Calculated properties

Crystal, Space group, Case, Functional, Result
monoclinic Li₃Nd₂B₃O₉, P2₁/c, -, DFT (r2SCAN), density of states effective mass for electrons 6.5 m₀; effective density of states at the conduction band edge at 300 K 4.1e+20 cm^-3; energy separation between the two lowest conduction bands 0.00 eV; effective mass of holes 2.2 m₀; hole density-of-states effective mass 5.2 m₀; N_v at 300 K 2.9e+20 cm^-3
eldfellite (NaFeS₂O₈), -, T = 300 K, r2SCAN+U, wavenumber below which vibrational modes carry 50% of the heat current 75 cm⁻¹